{"compound": "orthorhombic intermetallic YSc3Ag2", "space_group": "Pmc21, #26", "method": "DFT-r2SCAN", "states at the Fermi level per eV per atom of its element (Y 4d)": 0.97, "states at the Fermi level per eV per atom of its element (Sc 3d)": 0.79, "states at the Fermi level per eV per atom of its element (Ag 4d)": 0.048}